Computed values

formula	symmetry	case	method	remark	result
Ca8Sr4Ba	C2/m	(110) face, thickness t = 15.5 Å	hybrid DFT (HSE06)	-	calculated band gap E_g 0.00 eV
Hf2La2O5Se2	I4/mmm	-	revTPSS	-	m_h* (harmonic average over directions) 0.555 mₑ
GaCd2AgSe4	I-42m	Mg_Ga center, Δμ at the growth limit of lowest defect ΔH_f	r²SCAN+rVV10 with HSE06 band edges	further charges may be stable	ΔE_f(q = +1) with the Fermi energy at the VBM 1.89 eV; ΔE_f(q = 0) with the Fermi energy at the VBM 0.99 eV; ΔE_f(q = -1) with the Fermi energy at the VBM 1.30 eV
layered perovskite lanthanum dititanate	P21	(10-1) face, top layer O, then O, from the bulk band edges	hybrid DFT (HSE06)	-	surface electron affinity (EA) 2.32 eV